According to DFT (r2SCAN), rubidium metaphosphate (RbPO3) (#62) has a Rb 4p PDOS per atom integrated over occupied states of 6.0, an occupied Rb 4p band center relative to the valence band maximum of -8.10 eV, a P 3p PDOS per atom integrated over occupied states of 1.2, an occupied P 3p band center relative to the valence band maximum of -5.32 eV, an O 2p PDOS per atom integrated over occupied states of 5.1 and an occupied O 2p band center relative to the valence band maximum of -2.56 eV.
At the DFT (r2SCAN) level, NiIr2Sn4 (R-3m) shows a Ni 3d PDOS per atom integrated over occupied states of 8.9, a centroid of the occupied Ni 3d PDOS (EF = 0) of -1.82 eV, an Ir 5d PDOS per atom integrated over occupied states of 8.2, a centroid of the occupied Ir 5d PDOS (EF = 0) of -2.76 eV, a Sn 5s PDOS per atom integrated over occupied states of 1.4 and a centroid of the occupied Sn 5s PDOS (EF = 0) of -7.67 eV.
At the DFT (r2SCAN) level, Sc5O7 (C2/m) shows a Sc 3d PDOS per atom integrated over occupied states of 1.3, a centroid of the occupied Sc 3d PDOS (EF = 0) of -6.00 eV, an O 2p PDOS per atom integrated over occupied states of 5.0 and a centroid of the occupied O 2p PDOS (EF = 0) of -6.06 eV.
At the DFT (r2SCAN) level, Mo6FeNi3N2 (P21) shows a N 2p PDOS per atom integrated over occupied states of 4.0 and a centroid of the occupied N 2p PDOS (EF = 0) of -6.58 eV.
According to r2SCAN+rVV10, C5H5ON3 (#2) has a C 2p PDOS per atom integrated over occupied states of 2.4, an occupied C 2p band center relative to the valence band maximum of -5.47 eV, a H 1s PDOS per atom integrated over occupied states of 0.6, an occupied H 1s band center relative to the valence band maximum of -6.57 eV, an O 2p PDOS per atom integrated over occupied states of 4.7 and an occupied O 2p band center relative to the valence band maximum of -2.93 eV.
At the r2SCAN+rVV10 level, CsEuTaS4 (#11) shows a Cs 5p PDOS per atom integrated over occupied states of 6.0, an occupied Cs 5p band center relative to the valence band maximum of -9.37 eV, a Eu 5d PDOS per atom integrated over occupied states of 1.4, a Eu 4f PDOS per atom integrated over occupied states of 6.9, an occupied Eu 4f band center relative to the valence band maximum of -0.10 eV and a Ta 5d PDOS per atom integrated over occupied states of 3.6.
According to r2SCAN+rVV10, C17H12Cl2N2O2Pb (#2) has a Pb 6p PDOS per atom integrated over occupied states of 1.0, an occupied Pb 6p band center relative to the valence band maximum of -2.60 eV, a C 2p PDOS per atom integrated over occupied states of 2.8, an occupied C 2p band center relative to the valence band maximum of -5.07 eV, an O 2p PDOS per atom integrated over occupied states of 4.7 and an occupied O 2p band center relative to the valence band maximum of -3.00 eV.
At the r2SCAN+rVV10 level, MgSb4Se7 (C2/m) shows a Sb 5s PDOS per atom integrated over occupied states of 1.9, an occupied Sb 5s band center relative to the valence band maximum of -8.66 eV, a Sb 5p PDOS per atom integrated over occupied states of 2.5, a Se 4p PDOS per atom integrated over occupied states of 4.6 and an occupied Se 4p band center relative to the valence band maximum of -2.88 eV.